* Sb2SnSe5 in #1: SevenNet-l3i5+D3(BJ) (machine-learned potential) G_VRH 5.20 GPa, VRH-averaged elastic modulus E 13.77 GPa, ν_VRH 0.323, longitudinal sound speed in the polycrystalline material 1.991 km/s, shear sound speed (polycrystalline) 1.018 km/s, Debye characteristic temperature from elastic data 107.7 K
* Al8SbAs7 in #216: HSE06 + spin-orbit coupling undoped thermopower S at 900 K with relaxation time inversely proportional to the DOS -735 μV/K
* RbPt2S3 in #166, for T = 300 K: DFT (r2SCAN) lattice contribution to the thermal conductivity along a within one grain of size 100 nm 2.7 W/m-K, intragrain lattice thermal conductivity along b for a grain size of 100 nm 2.7 W/m-K, c-axis κph within one 100 nm crystallite 0.41 W/m-K
* Y4Ag3 in #139: DFT (r2SCAN) ε″ (interband, 3 eV) 10, ε″ (interband, 5 eV) 4.6
* Cd3ZnSe4 in #215: DFT-PBEsol minimum optical phonon frequency ω_min at the Γ point (imaginary modes negative) 40.85 cm^-1, directionally averaged lattice thermal conductivity κL at room temperature 6.075 W/m-K, κl,avg (300 K, no isotope scattering) 6.206 W/m-K
* B8O in #8, holes: r2SCAN + spin-orbit coupling (S²σ/τ)_max at room temperature 22 ×10¹⁰ W/(m K² s), (S²σ/τ)_max at T = 600 K 56 ×10¹⁰ W/(m K² s), (S²σ/τ)_max at T = 900 K 87 ×10¹⁰ W/(m K² s)
* Y3N2S in P-3m1: DFT (r2SCAN) E_form -2.1 eV/atom
* Sr2CdO3 in #44, +0.8% biaxial strain parallel to (001): hybrid DFT (HSE06) minimum optical phonon frequency ω_min at the Γ point (imaginary modes negative) -51.09 cm^-1
* Nb6C5O in C2/m: DFT (r2SCAN) CIELAB lightness L* 81, CIELAB a* (+ red, − green) -1, b* 14, C* value in CIELAB color space 14
* Ag2ZnAuF6 in #2: DFT (r2SCAN) absolute local spin moment on Au including SOC 0.51 Bohr magnetons
* K4CuSi2O7 in #2: DFT (r2SCAN) m*_DOS (electrons) 22 m_e, effective DOS Nc (T = 300 K) 2.5e+21 per cm³, E(next same-spin CB) − E(lowest CB) 1.47 eV, mdh* 18 m_e, effective DOS Nv (T = 300 K) 1.9e+21 per cm³, ΔE to next VB (same spin) 0.81 eV
* ZrRuIn5 in #123: DFT (r2SCAN) average interband ε₂ between 800 and 2500 nm 22